Calculated properties

Task: estimate the r2SCAN+rVV10 result for tetragonal Ag2BaSb2 (P4/nmm).
Answer: Im ε_inter at ħω = 3 eV 15 and Im ε_inter at ħω = 5 eV 7.0

Q: What does r2SCAN give for tetragonal Ba3Ca12Mg (P4/mmm)?
A: The Im ε_inter at ħω = 3 eV is 3.0 and the Im ε_inter at ħω = 5 eV is 2.9.

Q: What does r2SCAN give for ScPd6Pb (P4/mmm)?
A: The Im ε_inter at ħω = 0.5 eV is 22, the Im ε_inter at ħω = 0.75 eV is 22, the Im ε_inter at ħω = 1 eV is 28, the Im ε_inter at ħω = 1.25 eV is 35, the Im ε_inter at ħω = 1.5 eV is 32 and the Im ε_inter at ħω = 2 eV is 30.

Task: estimate the r2SCAN result for tetragonal Co2Si2Th (I4/mmm).
Answer: Im ε_inter at ħω = 0.5 eV 36, Im ε_inter at ħω = 0.75 eV 22, Im ε_inter at ħω = 1 eV 16, Im ε_inter at ħω = 1.25 eV 13, Im ε_inter at ħω = 1.5 eV 12 and Im ε_inter at ħω = 2 eV 13

Q: What does r2SCAN+rVV10 give for Sr2Pd3Bi3 (Immm)?
A: The Im ε_inter at ħω = 3 eV is 9.3 and the Im ε_inter at ħω = 5 eV is 6.4.

Q: What does r2SCAN give for HfMnAl2 (P4/mmm)?
A: The Im ε_inter at ħω = 0.5 eV is 64, the Im ε_inter at ħω = 0.75 eV is 58, the Im ε_inter at ħω = 1 eV is 43, the Im ε_inter at ħω = 1.25 eV is 31, the Im ε_inter at ħω = 1.5 eV is 24 and the Im ε_inter at ħω = 2 eV is 19.

Task: estimate the r2SCAN result for cubic Ni7Pt (Fm-3m).
Answer: Im ε_inter at ħω = 3 eV 9.7 and Im ε_inter at ħω = 5 eV 5.0

Q: What does r2SCAN give for cubic CMg2Ni6 (Fm-3m)?
A: The Im ε_inter at ħω = 3 eV is 11 and the Im ε_inter at ħω = 5 eV is 5.8.

Task: estimate the r2SCAN result for BaMgZn2Ge2 (P-3m1).
Answer: Im ε_inter at ħω = 3 eV 22 and Im ε_inter at ħω = 5 eV 5.9

Q: What does r2SCAN give for tetragonal AlPdZn2 (P4/mmm)?
A: The Im ε_inter at ħω = 3 eV is 9.6 and the Im ε_inter at ħω = 5 eV is 8.3.

Task: estimate the r2SCAN result for tetragonal CoFe2 (I4/mmm).
Answer: Im ε_inter at ħω = 0.5 eV 18, Im ε_inter at ħω = 0.75 eV 19, Im ε_inter at ħω = 1 eV 21, Im ε_inter at ħω = 1.25 eV 22, Im ε_inter at ħω = 1.5 eV 19 and Im ε_inter at ħω = 2 eV 17

Task: estimate the r2SCAN result for tetragonal CN4Ti8 (P-4m2).
Answer: Im ε_inter at ħω = 3 eV 12 and Im ε_inter at ħω = 5 eV 8.6

Q: What does r2SCAN give for cubic HfS8Sc6 (Fm-3m)?
A: The Im ε_inter at ħω = 0.5 eV is 39, the Im ε_inter at ħω = 0.75 eV is 14, the Im ε_inter at ħω = 1 eV is 5.0, the Im ε_inter at ħω = 1.25 eV is 3.1, the Im ε_inter at ħω = 1.5 eV is 3.6 and the Im ε_inter at ħω = 2 eV is 1.9.

Q: What does r2SCAN give for orthorhombic Cu2In9La3 (Immm)?
A: The Im ε_inter at ħω = 0.5 eV is 61, the Im ε_inter at ħω = 0.75 eV is 44, the Im ε_inter at ħω = 1 eV is 38, the Im ε_inter at ħω = 1.25 eV is 34, the Im ε_inter at ħω = 1.5 eV is 34 and the Im ε_inter at ħω = 2 eV is 23.

Q: What does r2SCAN give for tetragonal Ca2Ge3Ir4Mg (P-4m2)?
A: The Im ε_inter at ħω = 3 eV is 12 and the Im ε_inter at ħω = 5 eV is 5.9.

Q: What does r2SCAN give for tetragonal Ge2Pd5Y2 (P4/mmm)?
A: The Im ε_inter at ħω = 3 eV is 9.7 and the Im ε_inter at ħω = 5 eV is 7.0.

Q: What does r2SCAN give for tetragonal AlCaY2 (P4/mmm)?
A: The Im ε_inter at ħω = 0.5 eV is 37, the Im ε_inter at ħω = 0.75 eV is 40, the Im ε_inter at ħω = 1 eV is 26, the Im ε_inter at ħω = 1.25 eV is 24, the Im ε_inter at ħω = 1.5 eV is 24 and the Im ε_inter at ħω = 2 eV is 15.

Q: What does r2SCAN give for tetragonal IrLaPRhSn (P4/nmm)?
A: The Im ε_inter at ħω = 0.5 eV is 20, the Im ε_inter at ħω = 0.75 eV is 34, the Im ε_inter at ħω = 1 eV is 23, the Im ε_inter at ħω = 1.25 eV is 21, the Im ε_inter at ħω = 1.5 eV is 21 and the Im ε_inter at ħω = 2 eV is 14.

Q: What does r2SCAN give for hexagonal Ag2CaGa3 (P6/mmm)?
A: The Im ε_inter at ħω = 3 eV is 13 and the Im ε_inter at ħω = 5 eV is 4.7.

Q: What does r2SCAN give for hexagonal Al3NiSi2Ti3 (P-62m)?
A: The Im ε_inter at ħω = 0.5 eV is 48, the Im ε_inter at ħω = 0.75 eV is 34, the Im ε_inter at ħω = 1 eV is 37, the Im ε_inter at ħω = 1.25 eV is 34, the Im ε_inter at ħω = 1.5 eV is 27 and the Im ε_inter at ħω = 2 eV is 19.

Task: estimate the r2SCAN result for tetragonal RhTa (P4/mmm).
Answer: Im ε_inter at ħω = 3 eV 20 and Im ε_inter at ħω = 5 eV 13

Task: estimate the r2SCAN result for Y3RhIr2Ga2Sn (Amm2).
Answer: Im ε_inter at ħω = 3 eV 15 and Im ε_inter at ħω = 5 eV 8.5

Q: What does r2SCAN give for orthorhombic LuNiSn (Pnma)?
A: The Im ε_inter at ħω = 3 eV is 12 and the Im ε_inter at ħω = 5 eV is 8.8.

Q: What does r2SCAN give for hexagonal AlPdSc (P-62m)?
A: The Im ε_inter at ħω = 0.5 eV is 28, the Im ε_inter at ħω = 0.75 eV is 26, the Im ε_inter at ħω = 1 eV is 32, the Im ε_inter at ħω = 1.25 eV is 40, the Im ε_inter at ħω = 1.5 eV is 25 and the Im ε_inter at ħω = 2 eV is 26.

Q: What does r2SCAN give for orthorhombic BaGa2Sn2Sr2 (Immm)?
A: The Im ε_inter at ħω = 0.5 eV is 2.9, the Im ε_inter at ħω = 0.75 eV is 4.8, the Im ε_inter at ħω = 1 eV is 9.4, the Im ε_inter at ħω = 1.25 eV is 12, the Im ε_inter at ħω = 1.5 eV is 13 and the Im ε_inter at ħω = 2 eV is 15.

Task: estimate the r2SCAN result for tetragonal La2NiPd3Sn4 (P-4m2).
Answer: Im ε_inter at ħω = 0.5 eV 58, Im ε_inter at ħω = 0.75 eV 32, Im ε_inter at ħω = 1 eV 20, Im ε_inter at ħω = 1.25 eV 18, Im ε_inter at ħω = 1.5 eV 17 and Im ε_inter at ħω = 2 eV 13

Task: estimate the r2SCAN result for monoclinic Mg8Rh2Zn (C2/m).
Answer: Im ε_inter at ħω = 0.5 eV 79, Im ε_inter at ħω = 0.75 eV 68, Im ε_inter at ħω = 1 eV 37, Im ε_inter at ħω = 1.25 eV 33, Im ε_inter at ħω = 1.5 eV 27 and Im ε_inter at ħω = 2 eV 23

Q: What does r2SCAN give for Mg2PtAu (P4/mmm)?
A: The Im ε_inter at ħω = 0.5 eV is 96, the Im ε_inter at ħω = 0.75 eV is 56, the Im ε_inter at ħω = 1 eV is 28, the Im ε_inter at ħω = 1.25 eV is 21, the Im ε_inter at ħω = 1.5 eV is 19 and the Im ε_inter at ħω = 2 eV is 14.

Q: What does r2SCAN give for triclinic Al3Au6La (P1)?
A: The Im ε_inter at ħω = 3 eV is 12 and the Im ε_inter at ħω = 5 eV is 5.8.

Q: What does r2SCAN give for hexagonal As2MnTi6 (P-62m)?
A: The Im ε_inter at ħω = 3 eV is 17 and the Im ε_inter at ħω = 5 eV is 9.7.

Q: What does r2SCAN give for hexagonal Mg2Rh (P-62m)?
A: The Im ε_inter at ħω = 3 eV is 12 and the Im ε_inter at ħω = 5 eV is 3.5.

Q: What does r2SCAN give for orthorhombic CaCu10In (Pmmm)?
A: The Im ε_inter at ħω = 0.5 eV is 92, the Im ε_inter at ħω = 0.75 eV is 57, the Im ε_inter at ħω = 1 eV is 34, the Im ε_inter at ħω = 1.25 eV is 28, the Im ε_inter at ħω = 1.5 eV is 17 and the Im ε_inter at ħω = 2 eV is 11.